Calculated properties

Q: What does r2SCAN give for zinc selenite [P21/c] (T = 600 K)?
A: The median free path ℓ of the phonons that carry heat is 10 nm, the median group velocity v_g of the heat carriers is 2.1 km/s and the thermal-conductivity-weighted median phonon lifetime is 4.1 ps.

Q: What does r2SCAN+U give for PbFePuO6 [P-31c]?
A: The unsigned on-site spin magnetic moment (Fe, w/ SOC) is 3.95 μB and the unsigned on-site spin magnetic moment (Pu, w/ SOC) is 1.17 μB.

Task: estimate the PBEsol result for YCu2Si2 [I4/mmm] (at 16 GPa).
Answer: V/N 14 Å³ per atom

Q: What does HSE06 give for ZnTiN2 [Pna21]?
A: The net magnetic moment μ is 0.0 Bohr magnetons per atom.

Q: What does r2SCAN give for Ag8 Al3 Sr3 [C2/m]?
A: The volume-specific absorption cross-section σ_abs/V of a small sphere in H₂O (400–700 nm) is 26 μm²/μm³ and the volume-specific absorption cross-section σ_abs/V of a small sphere in H₂O (700–1350 nm) is 4.8 μm²/μm³.

Q: What does r2SCAN give for Ga4 K2 O7 [P-31m]?
A: The O 2p electron count per atom (filled states) is 5.0 and the occupied O 2p band center relative to the valence band maximum is -1.74 eV.

Q: What does HSE06 give for the O_i defect in magnesium oxide [Fm-3m]?
A: The (+/0) thermodynamic transition level above the valence band edge is 0.50 eV, the (+/0) thermodynamic transition level below the conduction band edge is 6.04 eV, the (0/2−) thermodynamic transition level above the valence band edge is 5.00 eV and the (0/2−) thermodynamic transition level below the conduction band edge is 1.54 eV.

Q: What does HSE06+D3(BJ) give for Cl1 H2 Se1 [P1] (under 4 GPa)?
A: The V/N is 15 Å³ per atom.

Task: estimate the HSE06 result for Mg1 Te2 Zn1 [R3m] (carriers: electrons).
Answer: min[E_CB2(k) − E_CB1(k)] for k near the CBM (HSE06, up to 5 eV) 1.42 eV

Task: estimate the r2SCAN+rVV10 result for NpSe4Br6 [P-1].
Answer: ⟨q_Bader⟩(Np) 2.13 e, ⟨q_Bader⟩(Se) 0.27 e and ⟨q_Bader⟩(Br) -0.54 e

Q: What does r2SCAN+rVV10 give for Gd2MoO6 [C2/c]?
A: The V/N is 13 Å³ per atom.

Task: estimate the HISS result for Al1 Ca1 Ga2 Zn1 [I-4m2].
Answer: lowest q = 0 optical phonon frequency ν_opt (minus sign if imaginary) 95.89 cm-1

Task: estimate the HSE06 result for Ag2 Ge1 Mn2 S6 [C2/m].
Answer: theoretical bandgap energy 0.8 eV

Q: What does r2SCAN give for Y4GeCBi [Cmcm]?
A: The imaginary dielectric function ε_2 (interband only) at 0.5 eV is 29, the imaginary dielectric function ε_2 (interband only) at 0.75 eV is 20, the imaginary dielectric function ε_2 (interband only) at 1 eV is 14, the imaginary dielectric function ε_2 (interband only) at 1.25 eV is 11, the imaginary dielectric function ε_2 (interband only) at 1.5 eV is 9.7 and the imaginary dielectric function ε_2 (interband only) at 2 eV is 12.

Q: What does r2SCAN give for the neutral V_C defect (next to 6 W) in C3 Ti2 W2 [R3m] (28 atoms/cell) (remark: doubtful: the average over energy may be far from the value at the Fermi level itself, and can even change the other way)?
A: The DOS within ~0.4 eV of E_F is 0.366 states/eV per atom.

Task: estimate the HSE06+D3(BJ) result for Hf1 Te4 Ti1 [P2/m] (under 6 GPa).
Answer: lowest q = 0 optical phonon frequency ν_opt (minus sign if imaginary) 93.37 cm-1

Task: estimate the r2SCAN+rVV10 with HSE06 band edges result for the As_Se defect in Pt1 Se4 Te1 [C2/m] (4i, frac. coords. 0.38 0 0.09, growth conditions minimizing the defect's E_form).
Answer: formation energy in the 0 charge state with the Fermi level at the valence band maximum 0.66 eV and formation energy in the -1 charge state with the Fermi level at the valence band maximum 0.67 eV

Q: What does r2SCAN+rVV10 give for cubic AlAs (110) on tetragonal AlGaAs2 (100) [zincblende (110)], fit 3?
A: The W_sep is 1.06 J/m^2, the shortest cross-interface distance d_min is 2.46 Å and the interface dipole barrier is 0.02 eV.

Task: estimate the r2SCAN+rVV10 result for amorphous Ti85Bi8Si7 oxide (remark: a learned potential made the glass).
Answer: harmonic specific heat at 500 K 0.714 J g⁻¹ K⁻¹ and harmonic specific heat at 600 K 0.742 J g⁻¹ K⁻¹

Q: What does r2SCAN+rVV10 give for a configurationally random alloy of SnSTe (Te content 25%) [Pnma]?
A: The mixing energy is 24.0 meV atom⁻¹, the interaction parameter Ω is 0.256 eV per shared site, the crystal density is 5.41 g/cm^3 and the relative volume deviation from Vegard's law is 1.6 %.

Task: estimate the r2SCAN+rVV10 with HSE06 band edges result for the Se_Cd defect in Cd8 Se1 Te7 [F-43m] (Wyckoff 16e, x = 0.13, y = 0.13, z = 0.13) (remark: further charges may be stable).
Answer: (2+/+) thermodynamic transition level above the valence band edge 0.09 eV, (2+/+) thermodynamic transition level below the conduction band edge 1.30 eV, (+/0) thermodynamic transition level above the valence band edge 0.30 eV and (+/0) thermodynamic transition level below the conduction band edge 1.10 eV

Task: estimate the r2SCAN result for mullite-type Bi2Ga4O9.
Answer: formation energy per atom -1.8 eV atom⁻¹

Task: estimate the r2SCAN result for tribarium silicate(101) [I4/mcm] (outermost layer half a layer of O, subsurface O and Ba).
Answer: theoretical surface band gap 2.98 eV

Task: estimate the r2SCAN+rVV10 result for cubic ZnTe (110) on tetragonal InGaAs2 (100) [zincblende (110)].
Answer: W_sep 1.18 J/m^2, shortest cross-interface distance d_min 2.40 Å and interface dipole barrier -0.11 eV